1. vanadium dioxide (I4/mmm, No. 139): HSE06 (remark: other calculations of this phase find no net moment) total magnetic moment 1.00 μB/formula unit
2. Ta6C5 (C2/m): r2SCAN magnetic moment 0.00 μB/formula unit
3. ScIrS$_{3}$ (R$\bar{3}$, No. 148): r2SCAN magnetic moment 0.00 μB/formula unit
4. DyGa$_{3}$ (Pm$\bar{3}$m, No. 221): BEEF-vdW (remark: 4f moments left out) total spin moment 0.00 μB per formula unit
5. Co10Ge3Si7 (Pmc21): r2SCAN total spin moment 0.00 μB/formula unit
6. NiCo5Pd2 (P3m1): LDA (remark: another spin order may be lower) net magnetic moment 8.90 μB/formula unit
7. TbCdSn2 (P4/mmm): r2SCAN (remark: 4f moments left out) magnetic moment per formula unit 0.00 μB
8. ZrNb$_{2}$Mn$_{3}$ (I4/mmm, No. 139): PBEsol magnetic moment 0.09 μB per formula unit